Crystal  Space group  Method  Remark  Result
ordered CdAl0.5In1.5S4  R-3m  MACE-MPA-0+D3(BJ) (machine-learned potential)  -  volume of the unit cell (hexagonal axes) 921.2 Å³; number of atoms in the cell 42; volume per atom 21.93 Å³
PdCaO3  Cmcm  MS2  -  conventional cell volume 225.3 Å³; number of formula units Z 4
YIn2GaSb4  Pmm2  GGA-PBE  -  cell volume (8 atoms) 223.2 Å³
tungsten triselenide  Pm-3m  r²SCAN  -  unit-cell volume 118.8 Å³; number of formula units Z 1
Pt3Te4  P-3m1  r2SCAN+D4  -  unit-cell volume (Z = 1) 160.8 Å³
Na3Cs2H5  C2/m  GGA-PBEsol  -  cell volume V 397.6 Å³; number of formula units Z 2
Y8RuGa2  C2/m  r²SCAN  -  unit cell volume 588.5 Å³; number of formula units Z 2
Pt3Au2La  Cmmm  HSEsol  -  volume of the conventional unit cell 228.7 Å³; number of atoms in the cell 12
zinc titanium nitride  P3m1  r²SCAN  -  conventional cell volume 42.32 Å³; number of atoms in the cell 4; volume per atom 10.58 Å³
WPbN2Se2  P4mm  PBE+D3(BJ)  -  cell volume 118.1 Å³; number of formula units Z 1; volume per atom 19.69 Å³
TaTe2H  R3m  r2SCAN+rVV10  -  volume of the unit cell (hexagonal axes, 12 atoms) 249.0 Å³
TaTl3S4  I-43m  optB86b-vdW  -  volume of the unit cell 451.5 Å³; number of formula units Z 2
W2ScCuO8  C2/c  r²SCAN  -  unit cell volume 545.3 Å³; number of atoms in the cell 48
CaZn2GaSi  I-4m2  HSE  -  unit-cell volume 186.6 Å³; number of formula units Z 2
PtNb2S4Se2  P3m1  r2SCAN+D3(BJ)  -  volume of the unit cell (9 atoms) 182.4 Å³; volume per atom 20.27 Å³
ordered ZrSi0.5Ge0.5  C2/m  r²SCAN  -  volume of the unit cell 150.6 Å³; number of atoms in the cell 8; volume per atom 18.83 Å³
ordered KHgSbTe2.5Se0.5  Pmn21  r²SCAN  -  unit-cell volume (24 atoms) 902.9 Å³
ordered Mg0.25Cd0.5Zn0.25Se  Pmm2  vdW-DF-cx  -  unit-cell volume 210.8 Å³; number of atoms in the cell 8
CrNiAs  P-62m  GGA-PBEsol  -  unit cell volume 115.3 Å³; number of atoms in the cell 9; volume per atom 12.81 Å³
FePt2Ni2  C2/m  HSE  -  cell volume V (10 atoms) 133.5 Å³; volume per atom 13.35 Å³
MnCr2O4  Fd-3m  r²SCAN  -  volume of the unit cell (Z = 8) 595.3 Å³
HfGeNb2O8  Pmm2  rVV10  -  unit cell volume (Z = 1) 136.4 Å³
NiPt5Co4  P4/mmm  EAM (force field)  -  unit cell volume (Z = 1) 128.3 Å³
MnThTa2O6  Imm2  r2SCAN+U  -  unit cell volume (40 atoms) 515.6 Å³
Al3NiLa  I4mm  BLYP  -  unit cell volume (Z = 2) 204.7 Å³
ScRh3B  Pm  r²SCAN  -  unit-cell volume 1145 Å³; number of atoms in the cell 80; volume per atom 14.31 Å³
Ti2CoY2N5  C2/m  r²SCAN  -  conventional cell volume (20 atoms) 238.4 Å³
AlRhNi2  P4/mmm  HISS  doubtful: it relaxed to a cell whose proportions differ from the given one's by over 8%  unit cell volume 50.64 Å³; number of atoms in the cell 4
Ta6Sr4O19  I23  r2SCAN+rVV10  -  unit cell volume 827.1 Å³; number of formula units Z 2
skutterudite Co2Ge3Te3  R-3  r²SCAN  -  conventional cell volume (hexagonal axes) 1988 Å³; number of atoms in the cell 96
Ga2AuZr  P4/mmm  HSE  -  volume of the unit cell 70.16 Å³; number of atoms in the cell 4; volume per atom 17.54 Å³
InZnBa2  Fm-3m  SCAN+rVV10  -  cell volume V (16 atoms) 569.3 Å³